Calculated properties

r2SCAN+rVV10 run on Bi2PdF8 [#12] finished: unit cell volume = 284.0 Å³, number of formula units Z = 2